Ca3MgFe2(CO3)6 (P-1)
functional: Boltzmann equation in r2SCAN+U
mean phonon Γ/ω (r2SCAN+U, 300 K): 2.3 %